PET-OMat-S+D3(BJ) (machine-learned potential) run on orthorhombic HgZnTe2 (Pna21) finished: cell volume = 502.6 Å³, number of atoms in the cell = 16
CHGNet 0.3.0 (machine-learned potential) run on hexagonal cupric oxide (P63mc) finished: cell volume (4 atoms) = 45.63 Å³
r²SCAN run on Ta2PtSn3 (P-4m2) finished: volume of the unit cell = 124.1 Å³, number of atoms in the cell = 6
r²SCAN run on tetragonal KBiNb2O6 (P4mm) finished: unit cell volume (10 atoms) = 134.5 Å³
PBE+U run on monoclinic CuFeF3 (P21/c) finished: volume of the unit cell (20 atoms) = 262.4 Å³, volume per atom = 13.12 Å³
HSE06 run on hexagonal CaAu3SnGe (P-6m2) finished: unit cell volume (Z = 1) = 132.7 Å³
GGA-PBEsol run on rhombohedral Lu6TaO12 (R-3) finished: cell volume (hexagonal axes, Z = 3) = 717.4 Å³, volume per atom = 12.59 Å³
r²SCAN run on monoclinic Ta3Fe2Si (Pc) finished: conventional cell volume (Z = 8) = 702.7 Å³
PET-OMat-S (machine-learned potential) run on monoclinic RuNiSi2 (P21) finished: conventional cell volume = 98.03 Å³, number of atoms in the cell = 8
r2SCAN+U run on Zn4Cr3Mo(P2O7)4 (P1) finished: cell volume = 495.9 Å³, number of atoms in the cell = 44
GGA-PBEsol run on Ta2Pd (P4/nmm) finished: unit-cell volume = 99.54 Å³, number of atoms in the cell = 6
r²SCAN run on tetragonal CeCm4O10 (I4/mmm) finished: unit cell volume = 398.4 Å³, number of atoms in the cell = 30
HSE06 run on monoclinic Hf2SnPtS8 (C2/m) finished: conventional cell volume = 541.6 Å³, number of atoms in the cell = 24
r2SCAN+U run on triclinic Tl2NiGeO4 (P-1) finished: volume of the conventional unit cell = 265.1 Å³, number of atoms in the cell = 16
GGA-PBEsol run on PtPd3Ag2 (P21/m) finished: unit cell volume (12 atoms) = 182.8 Å³
r²SCAN run on PbCd3S4 (R3m) finished: cell volume (hexagonal axes) = 663.1 Å³, number of atoms in the cell = 24, volume per atom = 27.63 Å³
PET-MAD-S 1.6 (machine-learned potential) run on Zn8SO7 (P3m1) finished: unit-cell volume = 201.6 Å³, number of formula units Z = 1, volume per atom = 12.60 Å³
r²SCAN run on orthorhombic TlNbO4 (P21212) finished: unit cell volume (Z = 2) = 155.4 Å³
r²SCAN run on tetragonal Bi4TaO8Cl (P4/mmm) finished: volume of the conventional unit cell = 211.7 Å³, number of formula units Z = 1
r²SCAN run on HgZn3Se3Te (R3m) finished: unit-cell volume (hexagonal axes, 24 atoms) = 618.3 Å³, volume per atom = 25.76 Å³
r²SCAN run on cubic Ca12Be17O29 (F-43m) finished: cell volume V = 2726 Å³, number of formula units Z = 4
r2SCAN+U run on monoclinic MnVO4 (Pc) finished: volume of the conventional unit cell = 121.1 Å³, number of atoms in the cell = 12
GGA-PBE run on hexagonal RbNbBr3 (P63/mmc) finished: volume of the unit cell = 319.3 Å³, number of formula units Z = 2
r²SCAN run on orthorhombic Cu2MnHfS4 (Fmm2) finished: unit cell volume (Z = 4) = 645.5 Å³